Formula	Space group	System	measured	Method	Remark	Result
AgSb2Se3Cl	P-1	-	-	r2SCAN+rVV10	-	V/N 25 Å³ per atom
MnI2	R-3m, #166	-	-	r2SCAN+rVV10	-	V/N 33 Å³ per atom
AsPTe3	C2/m, #12	two-dimensional structure, layer number N = 1	-	r2SCAN+D3(BJ)	doubtful	cleaving energy 0.4 J m⁻²
YGeTe4	P4/nmm, #129	-	-	r2SCAN+D4	-	negative of the ratio of the real to the imaginary part of the permittivity at 633 nm 0.71; reflectivity at 633 nm 63 %; solar absorptance αs (flat surface) 43 %; VLT of a 10 nm film 43 %
RbBBrF3	C2/m, #12	-	-	r²SCAN	-	ion-clamped dielectric constant (r²SCAN) 2.14
Zn3SnO2N2	Pm	-	-	r²SCAN	-	calculated VBM–CBM gap 0.1 eV
ScAlO3	R3c, #161	-	ScAlO3 (perovskite, Pnma): shear modulus 140 GPa (isotropic aggregate value)	PBEsol	-	hole eff. mass (directional harmonic avg.) 1.058 m0; shear modulus (VRH average) 103.3 GPa; Young's modulus E in the Hill approximation 262.3 GPa; C11 383.5 GPa; C12 178.2 GPa; C13 99.54 GPa
RaBaPo2	P-3m1, #164	-	-	HSE06	-	calculated VBM–CBM gap 2.2 eV
Br|Ge1Si1|Br at −1% strain with 5×10¹² electrons per cm²	-	-	-	VASP (PBE, rigid bands)	-	electric-field-induced change in Eg 42 meV; capacitive equivalent oxide thickness (CET) 1.50 nm
InN	F-43m, #216	(111) slab	-	r2SCAN+rVV10	-	E_surf 2.4 J m⁻²
CdHgTe2	P3m1, #156	+0.5% equibiaxial strain in (0001)	-	Stillinger-Weber (force field)	-	E_strained − E_unstrained 0.397 meV per atom; direction-averaged in-plane stress σip (positive for tension) 0.382 GPa
RbCrSe	P4/nmm, #129	-	-	r²SCAN	-	calculated VBM–CBM gap 0.0 eV